Simulation summary

| Formula | Symmetry | Method | Result |
|---|---|---|---|
| HfNbO4 | P21/c | PBE | unit cell volume (12 atoms) 148.5 Å³ |
| Cs1 Ir2 Ni1 Te6 | P$\bar{3}$1m, No. 162 | r2SCAN+rVV10 | unit cell volume 356.0 Å³; number of formula units Z 1 |
| Mo1 N4 Sr1 Zn2 | Pna2$_1$, No. 33 | r²SCAN | unit cell volume (Z = 4) 454.7 Å³; volume per atom 14.21 Å³ |
| Li2SnSTe2 | P3m1 | PBEsol | unit cell volume (Z = 1) 137.3 Å³; volume per atom 22.88 Å³ |